compound; space group; method; result
Bi13O20; P23, No. 195; r2SCAN; "unit cell volume 1100 Å³; number of formula units Z 2"
CaYCuTe3; P2_1/m, No. 11; PET-OMAD-S+D3(BJ) (machine-learned potential); "unit cell volume (Z = 2) 318.3 Å³; volume per atom 26.53 Å³"